Simulation summary

amorphous Al₁₅.₁Zr₉.₃Si₉Ti₂.₅O₆₄.₂
functional: r2SCAN
remark: a learned potential made the glass
low-frequency dielectric constant: 10.075

amorphous Hf₁₉.₆La₁₃.₉Zr₂.₁O₆₄.₃
functional: r2SCAN
remark: a learned potential made the glass
low-frequency dielectric constant: 22.311

amorphous In₃₁.₆Zn₁₀.₅O₅₇.₉
functional: r2SCAN
remark: a learned potential made the glass
low-frequency dielectric constant: 15.712

amorphous Al₃₈.₄Sr₂O₅₉.₆
functional: r2SCAN
remark: a learned potential made the glass
low-frequency dielectric constant: 9.309

amorphous Ta₁₇.₁Si₁₀.₄Hf₃O₆₉.₅
functional: r2SCAN
remark: a learned potential made the glass
low-frequency dielectric constant: 11.619

amorphous Si39N36C25 at 3.017 g/cm³
functional: r2SCAN
remark: a learned potential made the glass
low-frequency dielectric constant: 10.852